Q: What does r²SCAN, quasi-harmonic to first order, at constant pressure, with the electrons' part, if any give for Li2B4O7 in I41cd?
A: The C_p(300 K) from r2SCAN is 173 J/(mol K).
In experiments on it, the heat capacity is 182.29 J/(mol K) (298.15 K).

Q: What does PBEsol, quasi-harmonic to first order, at constant pressure, with the electrons' part, if any give for NiHg3In in R-3m?
A: The C_p at 300 K (PBEsol) is 126.0 J/(mol K).